Calculated properties

Task: estimate the DFT (r2SCAN) result for Sc2Rh4Ga3 [C2/m].
Answer: free-carrier plasma frequency 3.37 eV, Fermi-surface rms average of v<sub>F</sub> 5.15 ×10⁵ m/s, resistivity–mean free path product (ρλ) 23.6 ×10⁻¹⁶ Ω m², ω<sub>p</sub>,min 3.24 eV, maximum plasma energy ħω_p 3.48 eV and resistivity × MFP along the best axis 22.8 ×10⁻¹⁶ Ω m²

Q: What does DFT (r2SCAN) give for Sc5Ni2Te [I4/mcm]?
A: The free-carrier plasma frequency is 1.56 eV, the Fermi-surface rms average of v<sub>F</sub> is 1.92 ×10⁵ m/s, the resistivity–mean free path product (ρλ) is 41.0 ×10⁻¹⁶ Ω m², the ω<sub>p</sub>,min is 1.37 eV, the maximum plasma energy ħω_p is 1.65 eV and the resistivity × MFP along the best axis is 37.6 ×10⁻¹⁶ Ω m².

Q: What does DFT (r2SCAN) give for the strontium nickel zirconium nitride SrNiZr<sub>2</sub>N<sub>4</sub> [Cmcm]?
A: The free-carrier plasma frequency is 1.79 eV, the Fermi-surface rms average of v<sub>F</sub> is 3.47 ×10⁵ m/s, the resistivity–mean free path product (ρλ) is 53.9 ×10⁻¹⁶ Ω m², the ω<sub>p</sub>,min is 0.24 eV, the maximum plasma energy ħω_p is 2.80 eV and the resistivity × MFP along the best axis is 22.2 ×10⁻¹⁶ Ω m².

Q: What does r2SCAN+rVV10 give for the yttrium ruthenium bromide Y<sub>7</sub>RuBr<sub>12</sub> [R-3]?
A: The free-carrier plasma frequency is 0.72 eV, the Fermi-surface rms average of v<sub>F</sub> is 1.81 ×10⁵ m/s, the resistivity–mean free path product (ρλ) is 177 ×10⁻¹⁶ Ω m², the ω<sub>p</sub>,min is 0.59 eV, the maximum plasma energy ħω_p is 0.78 eV and the resistivity × MFP along the best axis is 153 ×10⁻¹⁶ Ω m².

Q: What does DFT (r2SCAN) give for Y5Au4Zn [P4/mmm]?
A: The free-carrier plasma frequency is 4.52 eV, the Fermi-surface rms average of v<sub>F</sub> is 5.75 ×10⁵ m/s, the resistivity–mean free path product (ρλ) is 14.5 ×10⁻¹⁶ Ω m², the ω<sub>p</sub>,min is 3.84 eV, the maximum plasma energy ħω_p is 4.83 eV and the resistivity × MFP along the best axis is 12.5 ×10⁻¹⁶ Ω m².

Q: What does DFT (r2SCAN) give for ScAg<sub>2</sub>Zn<sub>2</sub> intermetallic [Cm]?
A: The free-carrier plasma frequency is 4.59 eV, the Fermi-surface rms average of v<sub>F</sub> is 6.78 ×10⁵ m/s, the resistivity–mean free path product (ρλ) is 16.6 ×10⁻¹⁶ Ω m², the ω<sub>p</sub>,min is 4.19 eV, the maximum plasma energy ħω_p is 4.78 eV and the resistivity × MFP along the best axis is 15.1 ×10⁻¹⁶ Ω m².

Q: What does DFT (r2SCAN) give for LaPdAu<sub>2</sub> intermetallic [Cmcm]?
A: The free-carrier plasma frequency is 3.85 eV, the Fermi-surface rms average of v<sub>F</sub> is 5.97 ×10⁵ m/s, the resistivity–mean free path product (ρλ) is 20.8 ×10⁻¹⁶ Ω m², the ω<sub>p</sub>,min is 2.91 eV, the maximum plasma energy ħω_p is 4.33 eV and the resistivity × MFP along the best axis is 17.3 ×10⁻¹⁶ Ω m².

Q: What does DFT (r2SCAN) give for La<sub>3</sub>Ni<sub>4</sub>Al<sub>7</sub> intermetallic [C2/m]?
A: The free-carrier plasma frequency is 2.92 eV, the Fermi-surface rms average of v<sub>F</sub> is 3.46 ×10⁵ m/s, the resistivity–mean free path product (ρλ) is 21.9 ×10⁻¹⁶ Ω m², the ω<sub>p</sub>,min is 2.01 eV, the maximum plasma energy ħω_p is 4.02 eV and the resistivity × MFP along the best axis is 12.6 ×10⁻¹⁶ Ω m².